## As$_2$SnSe$_5$ (No. 1), on the lattice of Sb2SnSe5
PET-OMAD-S+D3(BJ) (machine-learned potential) results
remark: without LO-TO splitting
highest optical phonon frequency at Γ: 261 1/cm

## TaCrB4 (P6/mmm), (10-12) surface
r2SCAN results
vacuum work function: 4.68 eV